Computed values

vdW-DF-cx+SOC run on CsCeS2 [R-3m] finished: computed band gap = 0.00 eV
r²SCAN run on Gd2Ni7 [R-3m] finished: R(450 nm) = 56 %, R(550 nm) = 60 %, R(633 nm) = 63 %, R(650 nm) = 63 %
r²SCAN run on Ti2VRh9 [P4/mmm] finished: absolute value of the nuclear quadrupole coupling constant of vanadium = 0.156 MHz, highest pure quadrupole resonance frequency of vanadium = 0.033 MHz
r²SCAN run on wurtzite-derived ZnSiN2 finished: bulk elastic modulus = 214 GPa
r²SCAN run on LaAl4Cm3O12 [R32] finished: electron band mass = 24.00 m0
HSE06 run on Sr6SbSe4 [Cmcm] finished: computed band gap = 0.19 eV
r2SCAN+rVV10 run on C12H12Cl2N2O3 [P-1] finished: ΔE_f = -0.22 eV per atom
r2SCAN+rVV10 with HSE06 band edges run on R-3m GeSb2Te4(0001) on Pnma SrV2O6(100) finished: E_v(GeSb2Te4) - E_v(SrV2O6) = 3.77 eV